Computed values

K2CdCl4 in Cmmm | r2SCAN+rVV10 | conventional cell volume 449.1 Å³ | number of formula units Z 2